| compound | space group | theory | constant-volume heat capacity at 50 K [J/(mol K)] | constant-volume heat capacity at 100 K [J/(mol K)] | constant-volume heat capacity at 200 K [J/(mol K)] | constant-volume heat capacity at 298 K [J/(mol K)] | constant-volume heat capacity at 600 K [J/(mol K)] | constant-volume heat capacity at 1000 K [J/(mol K)] |
|---|---|---|---|---|---|---|---|---|
| RbCeSe2 | R-3m | r2SCAN+rVV10 | 49.6 | 81.2 | 94.4 | 97.2 | 99.2 | 99.6 |
| HgCu2GeTe2Se2 | C2, No. 5 | r2SCAN+rVV10 | 86.4 | 147.2 | 183.2 | 192.0 | 197.6 | 199.2 |
| YCoC | P42/mmc | DFT-r2SCAN | 12.6 | 32.1 | 50.7 | 60.0 | 69.9 | 72.9 |
| Pb2BaIF5 | P4/nmm, No. 129 | DFT-r2SCAN | 85.5 | 146.7 | 195.3 | 210.6 | 220.5 | 223.2 |
| Cr4AlCoS8 | F-43m, No. 216 | DFT-r2SCAN | 39 | 137 | 259 | 304 | 337 | 344 |
| ScSbO4 | P21/c | DFT-r2SCAN | 10.2 | 37.8 | 83.4 | 109.8 | 136.8 | 144.6 |
| Al2Se2S | I4_1md, No. 109 | r2SCAN+rVV10 | 32.5 | 63.0 | 96.5 | 109.5 | 120.5 | 123.0 |
| Cr2MoO6 | P42/mnm | r2SCAN+U | 10.8 | 46.8 | 119.7 | 161.1 | 204.3 | 216.9 |
| Mg3BO3F3 | P6_3/m, No. 176 | DFT-r2SCAN | 10 | 53 | 132 | 174 | 222 | 238 |
| BaTm2S4 | Pnma | r2SCAN+rVV10 | 49.7 | 105.0 | 149.8 | 162.4 | 171.5 | 173.6 |
| BeMgSi2As4 | I-4, No. 82 | DFT-r2SCAN | 38.4 | 86.4 | 146.4 | 171.2 | 192.0 | 196.8 |
| CoTeSe2 | P2_1/m, No. 11 | r2SCAN+rVV10 | 34.8 | 67.2 | 89.2 | 94.8 | 98.4 | 99.2 |